Formula; Symmetry; Case; Theory; Remark; Result
tetragonal ZrH2(101) on a tetragonal GeO2(100) substrate; -; -; r2SCAN+rVV10 with HSE06 band edges; this method failed a lab check: a barrier's change between two metals on one substrate; "Schottky barrier height for electrons -0.09 eV; Schottky barrier height for holes 3.84 eV"
1T-TaTe2; P-3m1; -; LDA+SOC; -; "mean density of states in a window of roughly ±0.2 eV centred on E_F 0.607 states/eV per atom; Fermi velocity averaged over the Fermi surface 5.019 10⁵ m/s"
orthorhombic B3AsP2; Imm2; H interstitial defect (H_i); the study of a defect (r2SCAN, against HSE06's band edges, with one trapped carrier's self-interaction removed); -; energy of formation of the defect with the Fermi energy at the gap centre, in the growth limit that favours it 3.13 eV
Tl2Rh2SnS6; P-31m; -; HSE; -; theoretical bandgap 1.06 eV
CuScS2; Pnma; -; r²SCAN; -; "single-axis rms displacement u_rms (Cu, 298 K) 0.120 angstrom; single-axis rms displacement u_rms (Sc, 298 K) 0.088 angstrom; single-axis rms displacement u_rms (S, 298 K) 0.086 angstrom"
tetragonal ZrCrGa5; P4/mmm; -; r²SCAN; -; "NN Cr–Ga separation 2.52 angstrom; NN Zr–Ga separation 2.88 angstrom"
Ca3AgZn3; C2/m; -; r²SCAN; -; "n(Ag 4d) per atom summed over filled states 9.9; occupied Ag 4d band center relative to the Fermi level -5.16 eV; n(Zn 3d) per atom summed over filled states 10; occupied Zn 3d band center relative to the Fermi level -7.39 eV"
monoclinic MnH2CPO6; C2/m; -; HSE; -; magnitude of the largest Mn magnetic moment within atomic spheres 4.29 Bohr magnetons